First-principles data

compound  space group  case  functional  result
In$_2$Al$_2$PAs$_3$  No. 65  at 2 GPa  LAK  electronic density of states near the Fermi level (within about 0.2 eV) 0.427 states/eV per atom
Rb$_3$CrF$_6$  No. 225  -  r²SCAN+U  average atomic basin volume of rubidium from Bader analysis 26.3 Å³; average atomic basin volume of chromium from Bader analysis 7.4 Å³; average atomic basin volume of fluorine from Bader analysis 16.3 Å³
NbSnPtTe$_6$  No. 146  +2% biaxial strain in the (0001) plane, other dimensions held  r²SCAN+SOC  electronic density of states near the Fermi level (within about 0.2 eV) 0.421 states/eV per atom
AlAsO$_4$  No. 109  -  r2SCAN  theoretical energy gap 1.67 eV